Q: What does HISS give for TaTiW2 (Fm-3m)?
A: The cell volume is 260.0 Å³, the number of formula units Z is 4 and the volume per atom is 16.25 Å³.

Q: What does HSEsol give for wurtzite AlN?
A: The volume of the conventional unit cell is 41.00 Å³, the number of formula units Z is 2 and the volume per atom is 10.25 Å³.